[r2SCAN meta-GGA] K₂NaZnH₅ (space group I4/mcm): basal-plane hole effective mass = 11 m₀, mh* along c = 5.0 m₀
[r2SCAN meta-GGA] Ho8CoGa3 (space group P63mc): electronic density of states at the Fermi level N(EF) = 0.050 per eV per atom
[HSE12] Ti₄AgC₃ (space group P6₃/mmc), gold substituting for silver (AuAg), 16.7% Au substitution: density of electronic states g(E) within roughly 0.4 eV on either side of the Fermi level = 0.254 states/eV per atom
[r2SCAN with HSE06 band edges] RbLiMoO₄ (space group Cc), hydrogen interstitial (Hᵢ): ZPL energy for hole capture by the 0 charge state = 4.12 eV, reorganisation energy λ for hole capture by a centre of charge 0 = 1.30 eV, mean phonon energy of the q → q + 1 hole-capture transition with q = 0 = 71 meV, Huang–Rhys factor (lower bound) for hole capture in the 0 charge state = 18.3, classical barrier for nonradiative hole capture in charge state 0 = 1.53 eV, Eem (radiative h⁺ capture, initial charge 0) = 2.82 eV
[r2SCAN+rVV10] CsH (100) on top of CuInO₂ (011̄2): W_sep = 0.82 J/m^2, closest atomic contact across the interface = 1.86 Å, interface dipole potential step ΔV = -2.36 eV
[PET-MAD-S 1.6 (machine-learned potential)] Ga2NP (space group Cm), (010) surface, 3.5 Å film: surface formation energy = 0.5 J/m^2
[DFT-LDA] NiMoAs₂ (space group P6₃/mmc) (remark: doubtful: it includes the strain energy of another functional's geometry): E_f = -0.3 eV atom⁻¹
[r2SCAN meta-GGA] ReGaSi (space group P4/nmm), at 300 K: phonon frequency below which 50% of the heat is carried = 105 cm^-1, phonon frequency below which 90% of the heat is carried = 190 cm^-1
[r2SCAN+rVV10] Ag₂In₂Se₃S (space group C2): energy above the convex hull = 2 meV/atom, cohesive energy per atom = 3.36 eV atom⁻¹, crystal density = 5.61 g cm⁻³
[r2SCAN with HSE06 band edges] film of Al₃Pt on a-SiO₂ (remark: a learned potential made the glass; doubtful): Schottky barrier to the valence band = 5.13 eV
[DFT (PBEsol)] Sc₃Cu₂Cd (space group P4/mmm): V/N = 18 Å³ per atom
[r2SCAN meta-GGA] ZnBeSe₂ (space group Pmn2₁): rms vibrational amplitude of Se in the a direction at 298 K = 0.085 Å, b-axis RMS displacement of Se at 298 K = 0.083 Å, root-mean-square displacement of selenium along the c axis at 298 K = 0.085 Å
[r2SCAN+rVV10] In₃Te (space group P4/mmm): average Bader volume per In atom = 26.0 Å3, average Bader volume per Te atom = 33.8 Å3
[r2SCAN meta-GGA] TiNi₃Zn₂ (space group P4/mmm): G-modulus = 61.1 GPa, E = 164 GPa, Poisson ratio (ν) = 0.34, crystal density = 8.11 g cm⁻³, bulk modulus (K) = 169 GPa, universal anisotropy = 2.3
[r2SCAN with spin–orbit coupling] C₁₂H₁₆CaK₂N₁₂O₁₆ (space group C2/m): valence-band spin splitting = 0.00 meV, spin-splitting parameter α of the valence band = 0.00 eV Å, spin splitting ΔCB = 0.00 meV, conduction-band spin-splitting constant α = 0.00 eV Å
[r2SCAN+rVV10] Laves phase KBi₂: elastic constant C11 = 45.9 GPa, elastic constant C12 = 28.8 GPa, elastic constant C44 = 9.7 GPa
[r2SCAN meta-GGA] Ti₂FeCo (space group P4/mmm): resistivity–mean free path product along the worst axis = 12.1 ×10⁻¹⁶ Ω m², transport spin polarisation = 67 %
[r2SCAN meta-GGA] NbFeNi₂ (space group I4/mmm): resistivity–mean free path product along the worst axis = 13.5 ×10⁻¹⁶ Ω m², transport spin polarisation = -6 %
[r2SCAN meta-GGA] Ba₅RhAg (space group P2₁/m): average Bader charge of Ba = 0.72 e, average Bader charge of Rh = -1.89 e, average Bader charge of Ag = -1.73 e
[r2SCAN meta-GGA] Rb2Li2RhO4 (space group C2/m): electron band mass = 2.10 m₀
[r2SCAN meta-GGA] Ti₃C (space group Cmcm): E_f = -0.4 eV atom⁻¹
[HSE06 with spin–orbit coupling] TlHP₂O₇ (space group P2₁/c), p-type conduction (remark: The holes are so heavy that they may hop rather than move in bands, which the calculation assumes): Seebeck coefficient S at T = 600 K and doping concentration 1e+18 cm⁻³ = 786 uV/K, Seebeck coefficient S at T = 600 K and doping concentration 1e+19 cm⁻³ = 587 uV/K, Seebeck coefficient S at T = 600 K and doping concentration 1e+20 cm⁻³ = 388 uV/K, Seebeck coefficient S at T = 600 K and doping concentration 1e+21 cm⁻³ = 187 uV/K
[DFT (PBEsol)] SrAg₂Pb₂ (space group P4/nmm): V/N = 27 Å³ per atom
[r2SCAN meta-GGA] MnFeGe2 (space group Pmn21): V/N = 14 Å³ per atom
[r2SCAN meta-GGA] DyPdAuSi₂ (space group I4̄m2), (112) face: surface formation energy = 1.3 J/m^2
[r2SCAN meta-GGA] ScPd₄Au (space group Cmmm): real part of the dielectric constant at a wavelength of 633 nm = 6.1, imaginary relative permittivity (2nk) at 633 nm = 24
[r2SCAN with spin–orbit coupling] thorium brannerite (ThTi₂O₆): valence-band spin splitting = 0.00 meV, spin-splitting parameter α of the valence band = 0.00 eV Å, spin splitting ΔCB = 0.00 meV, conduction-band spin-splitting constant α = 0.00 eV Å
[r2SCAN+U+rVV10] Tl₄MnI₇ (space group P2₁/m): on-site magnetic moment m_Mn = 4.52 μB
[optB88-vdW] Ti₂Rh (space group I4/mmm): density of electronic states g(E) within roughly 0.2 eV on either side of the Fermi level = 0.490 states/eV per atom, Fermi-surface average of vF = 4.055 10⁵ m/s
[r2SCAN+rVV10] 70.1SiO₂·29.9B₂O₃ glass (remark: a learned potential made the glass): average Z*(B) = 2.24 e, average Z*(O) = -1.56 e, average Z*(Si) = 3.23 e
[r2SCAN meta-GGA] CeNiSn₂ (space group Cmcm): principal component of the electric field gradient at the nickel site = -0.94 ×10²¹ V/m², (Vxx − Vyy)/Vzz at the Ni site = 0.26, modulus of the nickel nuclear quadrupole coupling e²Qq/h = 3.67 MHz, highest nuclear quadrupole resonance frequency of nickel = 1.86 MHz
[HSE06 hybrid DFT] AgCu₂PSe₄ (space group I4̄2m), interstitial copper (Cuᵢ): trap level Et − Ev (1+/0) = 1.24 eV, trap depth Ec − Et (1+/0) = 0.01 eV